Computed values

1. AlSnTa in Imma: r2SCAN+SOC (remark: doubtful: the cell and its end members may not have kept one structure) mixing energy relative to TaSn2 and TaAl2 in the I4/mcm structure 21.62 meV/atom